Simulation summary

Formula, Symmetry, Method, Result
PdMn, No. 123, mBEEF, volume of the conventional unit cell (Z = 1) 29.71 Å³
Sr3Ti3O8, C2/m, r2SCAN meta-GGA, unit cell volume (Z = 2) 360.6 Å³
PbZrB₂O₆, No. 148, r2SCAN meta-GGA, "volume of the unit cell (hexagonal axes, Z = 3) 372.3 Å³; volume per atom 12.41 Å³"
KHAs2O6, C2, HSE06 hybrid DFT, unit-cell volume (Z = 2) 382.8 Å³
Au₂NaKTe₂, No. 164, r2SCAN meta-GGA, unit cell volume 172.8 Å³; number of formula units Z 1
AlGa₂In₅N₈, No. 156, MACE-MPA-0 (machine-learned potential), unit cell volume 229.0 Å³; number of atoms in the cell 16
NaMn2Mo2O10H3, C2/m, r²SCAN+U, volume of the unit cell (Z = 2) 427.0 Å³; volume per atom 11.86 Å³
Ga₃RuBa, No. 221, GGA-PBEsol, unit-cell volume 110.3 Å³; number of formula units Z 1; volume per atom 22.07 Å³
CoRhTa, No. 194, HSE06 hybrid DFT, conventional cell volume (6 atoms) 80.94 Å³
Mn₁₉Co₄Se₁₄, No. 115, r2SCAN meta-GGA, volume of the conventional unit cell 797.0 Å³; number of atoms in the cell 37
BiCa₄Se₂Cl, No. 139, MACE-MPA-0 (machine-learned potential), conventional cell volume (16 atoms) 457.8 Å³
AlCsSe₂, No. 15, SOGGA, cell volume 524.7 Å³; number of formula units Z 4
CuRbO₂, No. 63, r2SCAN meta-GGA, volume of the conventional unit cell (16 atoms) 310.7 Å³
MoTi, No. 221, GGA-PBE, unit cell volume 31.69 Å³; number of formula units Z 1
Fe5Pt6Co, Cmmm, r2SCAN meta-GGA, unit-cell volume 332.6 Å³; number of atoms in the cell 24
PaLi₂Cs₂S₄, No. 12, r²SCAN+rVV10, volume of the conventional unit cell (18 atoms) 472.9 Å³; volume per atom 26.27 Å³
Ga₂S₂Te, No. 9, HSE06 hybrid DFT, unit cell volume (20 atoms) 527.4 Å³; volume per atom 26.37 Å³
AlGa₂PS₃, No. 8, GGA-PBEsol, volume of the conventional unit cell 295.4 Å³; number of atoms in the cell 14; volume per atom 21.10 Å³
AlScSi₂O₇, No. 5, SevenNet-l3i5+D3(BJ) (machine-learned potential), unit cell volume 231.5 Å³; number of formula units Z 2; volume per atom 10.52 Å³
WBaN₃, No. 12, PET-OMat-S (machine-learned potential), conventional cell volume (20 atoms) 346.3 Å³; volume per atom 17.31 Å³
SnAlIn, No. 143, r2SCAN meta-GGA, unit cell volume (Z = 24) 1930 Å³
Cu₆RhNi, No. 123, r2SCAN meta-GGA, conventional cell volume (8 atoms) 93.12 Å³
Cs3Rb2LiSb2, R-3m, r2SCAN meta-GGA, volume of the unit cell (hexagonal axes) 1062 Å³; number of formula units Z 3; volume per atom 44.25 Å³
CuBaPS₄, No. 82, GGA-PBEsol, cell volume V (14 atoms) 355.3 Å³; volume per atom 25.38 Å³
Na₂ZnP₂O₇ (disodium zinc pyrophosphate), No. 136, r2SCAN meta-GGA, unit cell volume 610.1 Å³; number of atoms in the cell 48; volume per atom 12.71 Å³
Mo₃Ta, No. 225, PET-OMAD-S (machine-learned potential), unit cell volume (16 atoms) 252.8 Å³
B₂NP, No. 187, DFT-LDA, volume of the conventional unit cell (4 atoms) 51.72 Å³
ZnFe₃Mn₂Ge₂, No. 160, GGA-PBE, "cell volume (hexagonal axes, Z = 3) 295.4 Å³"
SnTa, No. 198, SevenNet-0 (machine-learned potential), cell volume V 163.8 Å³; number of atoms in the cell 8; volume per atom 20.47 Å³
SnLiKS₂, No. 12, r²SCAN+rVV10, unit cell volume 514.8 Å³; number of formula units Z 4
RuCaSi₂, No. 11, r2SCAN meta-GGA, unit cell volume (Z = 2) 144.4 Å³
RuTiAgBaO₆, No. 216, HSE06 hybrid DFT, unit cell volume (Z = 4) 478.4 Å³